{"formula": "Cs2Ba2NpO6", "sg": "C2/m", "xc": "r2SCAN+U", "nearest neighbours (Np–O) [Å]": 2.08, "nearest neighbours (Ba–O) [Å]": 2.65, "nearest neighbours (Cs–O) [Å]": 3.02}
{"formula": "monoclinic Sr3Ni4Ga2", "sg": "C2/m", "xc": "DFT (r2SCAN)", "states at the Fermi level per eV per atom of its element (Sr 4d)": 0.35, "states at the Fermi level per eV per atom of its element (Ni 3d)": 0.49, "states at the Fermi level per eV per atom of its element (Ga 4s)": 0.045, "states at the Fermi level per eV per atom of its element (Ga 4p)": 0.64}